Sc3InN(100) on NiB(010) was studied in r²SCAN+rVV10, where its work of separation equals 2.72 J/m², its shortest distance across equals 2.27 Å and its contact potential equals -1.80 eV.